Simulation summary

With r2SCAN+D4, we obtain for HgBi2O4 (#12) a density of 9.42 g/cm³ and an energy above competing phases of 24 meV/atom. With r2SCAN+rVV10, we obtain for Fr2CeI4Br2 (Imm2) a density of 5.27 g/cm³ and an energy above competing phases of 6 meV/atom. Calculations on TaCuO3 (#167) with r2SCAN+rVV10 yield a density of 8.90 g/cm³, an energy above competing phases of 74 meV/atom and a cohesive energy of 6.48 eV/atom. Calculations on Tl2K (#74) with DFT (PBE) yield a density of 6.76 g/cm³, an energy above competing phases of -3 meV/atom, a cohesive energy of 1.74 eV/atom and a states at Fermi level of 0.72 per eV per atom. Calculations on Co2Ba2O5 (#31) with r2SCAN+U yield a density of 5.50 g/cm³. Calculations on Sn5S2Br6 (#12) with r2SCAN+rVV10 yield a density of 4.90 g/cm³, an energy above competing phases of 12 meV/atom and a cohesive energy of 3.22 eV/atom. Experimentally, CdTl2SiTe4 (I-42m) has a density of 7.075 g/cm³ (tetragonal, X-ray density). Calculations on CdTl2SiTe4 (#121) with r2SCAN+rVV10 yield a density of 6.99 g/cm³, an energy above competing phases of -28 meV/atom and a cohesive energy of 2.96 eV/atom. Calculations on Ru2Cr2C (#164) with r2SCAN meta-GGA yield a density of 9.36 g/cm³, an energy above competing phases of 70 meV/atom, a cohesive energy of 5.37 eV/atom and a states at Fermi level of 0.80 per eV per atom. In the lab, Sb2S3 (Pnma) shows a cohesive energy of 3.12 eV per atom (heats of formation). In the lab, Sb2S3 (stibnite, Pnma) shows a density of 4.5 g/cm³ (printed as specific gravity). Calculations on Sb2S3 (C2/m) with r2SCAN meta-GGA yield a density of 4.18 g/cm³, an energy above competing phases of 70 meV/atom and a cohesive energy of 3.02 eV/atom. With r2SCAN+rVV10, we obtain for CaSn3As4 (Pm-3m) a density of 6.06 g/cm³, an energy above competing phases of 101 meV/atom, a cohesive energy of 3.43 eV/atom and a states at Fermi level of 0.39 per eV per atom. Calculations on Zn5MgO6 (#8) with r2SCAN meta-GGA yield a density of 5.25 g/cm³, an energy above competing phases of 27 meV/atom and a cohesive energy of 4.01 eV/atom. Experimentally, TiOF2 (cubic, Pm-3m) has a density of 3.09 g/cm³ (X-ray diffraction). With r2SCAN meta-GGA, we obtain for TiOF2 (P3121) a density of 3.06 g/cm³, an energy above competing phases of -46 meV/atom and a cohesive energy of 5.89 eV/atom. In the lab, CaCsCl3 (Pm-3m) shows a density of 2.9 g/cm³. Calculations on CaCsCl3 (#194) with r2SCAN+rVV10 yield a density of 2.95 g/cm³, an energy above competing phases of 18 meV/atom and a cohesive energy of 4.06 eV/atom. Calculations on Rb3GdF6 (P21/c) with r2SCAN+rVV10 yield a density of 4.23 g/cm³ and a cohesive energy of 4.75 eV/atom. With r2SCAN meta-GGA, we obtain for RaBaReO4 (I4mm) a density of 9.07 g/cm³, an energy above competing phases of 39 meV/atom and a cohesive energy of 5.62 eV/atom. In the lab, PbSbO2Cl (Cmcm) shows a density of 7.02 g/cm³ (nadorite, single crystal, measured specific gravity). With r2SCAN+rVV10, we obtain for PbSbO2Cl (#63) a density of 7.10 g/cm³, an energy above competing phases of -70 meV/atom and a cohesive energy of 4.09 eV/atom.